crystal; space group; method; unit cell volume (10 atoms) [Å³]; volume per atom [Å³]
SrTa₂P₂; I4/mmm; r2SCAN meta-GGA; 206.2; 20.62